First-principles data

Formula  Space group  Method  Unit cell volume (hexagonal axes) [Å³]  Number of atoms in the cell
Nb2CSb  R-3m  DFT-r2SCAN  194.4  12